{"compound": "KLiY2O4", "space_group": "Cmcm", "method": "r2SCAN+SOC", "spin-splitting energy ΔE (VB) [meV]": 0.00, "spin-splitting coefficient αVB [eV Å]": 0.00, "spin splitting of the conduction band [meV]": 0.00, "spin-splitting coefficient αCB [eV Å]": 0.00}
{"compound": "Sr2InNpO6", "space_group": "P21/c", "system": "237Np Mössbauer spectrum", "method": "r²SCAN", "δ(Np) relative to NpAl₂ [mm/s]": -39}
{"compound": "scandium monoselenide (ScSe)", "space_group": "No. 194", "method": "r²SCAN", "ε2^inter(3 eV)": 2.4, "ε2^inter(5 eV)": 7.4}
{"compound": "V2WS6", "space_group": "C2/m", "method": "r2SCAN+rVV10", "Vzz(V) [×10²¹ V/m²]": -4.42, "ηQ(V)": 0.26, "magnitude of e²qQ/h at the V site [MHz]": 5.56, "highest V NQR frequency [MHz]": 1.18, "Vzz(W) [×10²¹ V/m²]": -22.3, "ηQ(W)": 0.36}
{"compound": "hydrogen bromide phase III", "method": "r2SCAN+rVV10", "stiffness coefficient c44 [GPa]": 12.5, "stiffness coefficient c55 [GPa]": 5.1, "stiffness coefficient c66 [GPa]": 6.0}
{"compound": "O₁₃Pb₄TeTi₃", "space_group": "No. 160", "method": "r²SCAN", "mean Pb Bader volume [Å^3]": 20.5, "mean Ti Bader volume [Å^3]": 7.0, "mean Te Bader volume [Å^3]": 8.3, "mean O Bader volume [Å^3]": 12.8}
{"compound": "bismuth triselenide (Bi₂Se₃)", "space_group": "No. 12", "measured": "Bi2Se3 (R-3m): formation enthalpy -140.2 kJ/mol, or -0.2906 eV/atom (298 K)", "method": "HSE06+D3", "heat of formation [eV per atom]": -0.36}
{"compound": "C21H19N3O4", "space_group": "P1", "method": "r2SCAN+rVV10", "shear modulus G [GPa]": 4.7, "Young's modulus (Y) [GPa]": 12.7, "Poisson's ratio (μ)": 0.34, "volumetric mass density [g/cm³]": 1.45, "bulk modulus (K) [GPa]": 12.2, "Ranganathan–Ostoja-Starzewski anisotropy index": 3.9}
{"compound": "Ba2RuNbO6", "space_group": "Fm-3m", "method": "HSE", "calculated band-gap energy [eV]": 0.19}
{"compound": "IrPd₃Pt₁₂", "space_group": "No. 123", "method": "r²SCAN", "total DOS at the Fermi energy calculated with SOC [per eV per atom]": 1.72}
{"compound": "KRbSe₅", "space_group": "No. 8", "method": "MACE-MPA-0 (machine-learned potential)", "volume [Å³/atom]": 33.6}
{"compound": "Ge₂LaMg₆", "space_group": "No. 123", "method": "r²SCAN", "density of states at the Fermi level [per eV per atom]": 0.28}
{"compound": "La3CoBi", "space_group": "Pm-3m", "method": "r2SCAN+rVV10", "La–Co nearest-neighbor distance [Å]": 2.64, "La–Bi nearest-neighbor distance [Å]": 3.73}
{"compound": "Bi₂Sb₂Sc₅", "space_group": "No. 64", "method": "r²SCAN", "magnitude of ms(Sc) with SOC [Bohr magnetons]": 0.37, "spin contribution to the total magnetic moment with SOC [μB per formula unit]": 2.83}
{"compound": "C₂CoSc", "space_group": "No. 129", "method": "r²SCAN", "remark": "doubtful: two programs disagree under PBEsol", "imaginary part of the refractive index at 589 nm": 2.982, "imaginary part of the refractive index at 193 nm": 1.771}
{"compound": "Ba₂Ga₆NiRu", "space_group": "No. 166", "method": "r²SCAN", "position of the reflectivity dip [nm]": 560, "dip reflectivity R_dip [%]": 46}